ScInGa3AlN6 (Cm) / AM05 / cell volume V (24 atoms) 298.8 Å³ / volume per atom 12.45 Å³
lanthanum cadmium silicide La₂CdSi (Pmmm, no. 47) / r2SCAN+SOC / cell volume V 110.8 Å³ / number of atoms in the cell 4 / volume per atom 27.70 Å³
rubidium indium sulfide RbInS₂ (C2/c, no. 15) / revPBE / cell volume V 2103 Å³ / number of formula units Z 16
intermetallic BaSr₂CaCu₂ (R3m, no. 160) / r2SCAN meta-GGA / cell volume V (hexagonal axes) 699.3 Å³ / number of formula units Z 3
hafnium palladium nitride Hf₂PdN (R3̄m, no. 166) / DFT (PBEsol) / cell volume V (hexagonal axes) 178.8 Å³ / number of atoms in the cell 12
lanthanum gallium silicide LaGaSi (C2/m, no. 12) / r2SCAN+D4+SOC / cell volume V (Z = 4) 264.9 Å³
intermetallic Sc₂IrAu (Fm3̄m, no. 225) / r2SCAN meta-GGA / cell volume V 286.9 Å³ / number of atoms in the cell 16
lanthanum rhodium phosphide LaRhP (P6₃/mmc, no. 194) / SevenNet-0 (machine-learned potential) / cell volume V (Z = 2) 123.4 Å³
manganese bismuth telluride MnBi₂Te₄ (R3̄m, no. 166) / PBE+D3(BJ) / cell volume V (hexagonal axes, 21 atoms) 639.9 Å³ / volume per atom 30.47 Å³
lithium gallium chromium fluoride LiGa₂CrF₆ (Fm3̄m, no. 225) / r2SCAN+U / cell volume V (Z = 4) 504.8 Å³
magnesium zirconium nitride MgZr₂N₃ (P3̄m1, no. 164) / r2SCAN meta-GGA / cell volume V 69.90 Å³ / number of atoms in the cell 6
BaY2O4 (Pnma) / r2SCAN meta-GGA / cell volume V 436.2 Å³ / number of atoms in the cell 28